Calculated properties

tetragonal BeCu2I4 (space group I-42m) was studied in PBEsol, where its calculated energy band gap equals 2.28 eV.

orthorhombic ordered MnAl1.5Ga1.5 (space group Cmm2) was studied in LDA, where its calculated energy band gap equals 0.00 eV.

rock-salt ScSe (space group Fm-3m) (+1.5% biaxial strain in the (110) plane) was studied in HSE06, where its calculated energy band gap equals 0.00 eV.

Within r²SCANh, tetragonal Ag6SiO4(SO4) (space group I41/amd) is found to have a calculated energy band gap of 0.80 eV.

Within HSE06, orthorhombic Ca4Sb6O13 (space group Amm2) is found to have a calculated energy band gap of 2.87 eV.

Cu5AgZnO8 (space group Immm) was studied in LDA, where its calculated energy band gap equals 0.00 eV.

orthorhombic Bi2Al4O9 (space group Pbam) was studied in G0W0 with spin-orbit coupling, where its calculated energy band gap equals 4.69 eV.

M'-lutetium tantalate (space group P2/c) (ε_biax = +1% in the (100) plane) was studied in HSEsol, where its calculated energy band gap equals 5.64 eV.